Simulation summary

Compound; Symmetry; System; Method; Remark; Result
SnPtSr; #189; -; DFT (r2SCAN); -; electronic density of states at the Fermi level N(EF) 0.41 per eV per atom
La₄Se₇S; #1; -; r²SCAN+D4; -; "volumetric mass density 6.15 g/cm³; signed distance to the hull of all other phases (positive above) 4 meV atom⁻¹"
SnAg₂TeSe₂; #36; H in an interstitial position (Hᵢ); r²SCAN+rVV10 with HSE06 band edges; -; "charge-state transition level (-1/+1) referenced to the VBM 0.62 eV; charge-state transition level (-1/+1) under the CBM 0.13 eV"
Mn₅GeB₂; #140; -; PBEsol+DMFT at 600 K with a fixed double counting; -; magnetic-ion PDOS normalized to the total DOS at the poorer DMFT gap edge (0 when the gap is absent or determined by a wide band) 0.00 %
Zn₅Au₃Sr₂; #72; -; DFT (r2SCAN); -; "ratio of absorption cross-section to particle volume for a small sphere suspended in water at wavelengths of 400 to 700 nm 20 μm²/μm³; ratio of absorption cross-section to particle volume for a small sphere suspended in water at wavelengths of 700 to 1350 nm 3.8 μm²/μm³"
Mg₃Al on a-HfSiO₄; -; -; DFT (r2SCAN); a learned potential made the glass; workfunction of the detached gate metal 3.50 eV
Zn₂HgMgS₄(102) surface; #121; Zn2HgMgS4-terminated, with Zn2HgMgS4 beneath, from the bulk band edges; DFT (r2SCAN); -; conduction band minimum below the vacuum level 4.22 eV
MgCd3Te4; P-43m; Li on Cd's site; hybrid DFT (HSE06); further charges may be stable; "charge-state transition level (0/+1) referenced to the VBM 0.06 eV; charge-state transition level (0/+1) under the CBM 1.94 eV; charge-state transition level (-1/0) referenced to the VBM 0.11 eV; charge-state transition level (-1/0) under the CBM 1.89 eV"
TaYb₃O₆; #12; -; DFT (r2SCAN); -; "magnetization 0.088 T; spin polarization at EF -100 %"
Ru₃ZrRa₄O₁₂; #166; -; DFT (r2SCAN); -; "distance between the nearest ruthenium and oxygen atoms 1.99 angstrom; distance between the nearest zirconium and oxygen atoms 2.10 angstrom; distance between the nearest radium and oxygen atoms 2.89 angstrom"
PtNiFe₂; #123; -; DFT (r2SCAN); metallic, and in good metals electrons carry most of the heat; "bulk/shear modulus ratio 2.40; longitudinal wave velocity 5.09 km/s; transverse wave speed cT 2.63 km/s; mean sound velocity vm 2.95 km/s; Debye characteristic temperature 377 K; amorphous limit of the lattice thermal conductivity 1.1 W/(m·K)"
Hf4Se; I-42d; -; DFT (r2SCAN); -; bulk modulus B 121 GPa
BiSn₂Mg; #11; -; r²SCAN+rVV10; -; cell volume per atom 27.1 Å³/atom
Cu₂RbCsBrCl₃; #8; -; HSE06+BSE; -; "binding energy of the first direct exciton 0.873 eV; excitation energy of the lowest-lying bright excitonic state 2.400 eV"
Ga₂In₃P₄Sb(010) surface; #8; 4.1 Å thick; hybrid DFT (HSE06); -; surface ionization energy 5.76 eV
Sc4MgC2Se; P-6m2; -; DFT (r2SCAN); -; volumetric mass density 3.52 g/cm³
SnK₂F₄; #43; -; DFT (r2SCAN); -; "energy above the hull (EAH) 58 meV atom⁻¹; crystal binding energy relative to isolated atoms 3.93 eV atom⁻¹; volumetric mass density 3.17 g/cm³; formation energy with SOC -2.711 eV atom⁻¹"
Ta₂LaGe₂; #139; -; a learned potential, on slabs that it relaxed and DFT didn't; -; "⟨γ⟩_Wulff (MLIP-relaxed slabs, not DFT-relaxed) 2.02 J/m²; area fraction of the dominant facet family in the Wulff shape (MLIP-relaxed slabs, no DFT relaxation) 32 %; flatness of the Wulff polyhedron based on surface slabs relaxed only with a machine-learned force field 1.194; elongation of the equilibrium crystal shape from slabs relaxed with a machine-learned potential rather than DFT 1; equilibrium morphology sphericity (slabs optimised by ML potential, not by DFT) 0.96"
Na3TbHo2S6; C2/m; -; DFT (r2SCAN); -; "hole effective mass along a 0.79 mₑ; effective mass of holes in the b direction 0.79 mₑ; effective hole mass along the ab-plane normal 2.7 mₑ"
VSb4O12; P1; -; r²SCAN+U; -; bulk modulus B 123 GPa
FeYTlCl₆; #5; -; r²SCAN+U+rVV10 shifted to the HSE06 gap; -; "n(0) 1.81; electronic contribution to the dielectric constant 3.27; RI at 589 nm 1.85; Δn(λ → ∞) 0.010; Δn(589 nm) 0.012; constringence 29"
CeB₂O₄Cl; #2; -; r²SCAN+U; -; "O 2p orbital occupancy per atom 4.8; band center ε_2p − E_VBM of occupied O states -5.31 eV; Cl 3p orbital occupancy per atom 5.5; band center ε_3p − E_VBM of occupied Cl states -2.98 eV"
Pd₂BaS₄; #11; -; DFT (r2SCAN); -; "band center of the strongest IR absorption 469 cm⁻¹; band strength A of the most intense IR absorption 171 km/mol; ΣI_IR 849 km/mol; highest polar LO phonon frequency 476 cm⁻¹"
Fm-3m SrO(100) on F-43m ZnS(110); -; -; r²SCAN+rVV10 with HSE06 band edges; -; "barrier height for holes going from the film to the substrate -0.483 eV; barrier height for electrons going from the substrate to the film 0.888 eV"